Crystal; Symmetry; Method; Result
ScCu2; P6/mmm; LDA; unit cell volume (3 atoms) 43.26 Å³
rhombohedral Al2Bi2O7Sr; R32; MACE-MPA-0 (machine-learned potential); "unit cell volume (hexagonal axes) 625.2 Å³; number of atoms in the cell 36"
A15 Nb3Sb; -; optB86b-vdW; "volume of the unit cell 146.1 Å³; number of formula units Z 2"
orthorhombic Bi2Ca2Zn; Pmc2_1; r2SCAN+rVV10; "unit cell volume 288.3 Å³; number of formula units Z 2"
tetragonal Hf4NaPb2Pt; I4/mcm; r²SCAN; "conventional cell volume 698.9 Å³; number of formula units Z 4"
orthorhombic Co12KNd12Si12; Cmmm; r2SCAN+rVV10; "unit-cell volume 1575 Å³; number of atoms in the cell 74"
Ga2AlSb2P; Imm2; r²SCAN; unit cell volume (12 atoms) 309.6 Å³
orthorhombic CoFe3; Pmma; MEAM (force field); "unit cell volume 93.32 Å³; number of atoms in the cell 8"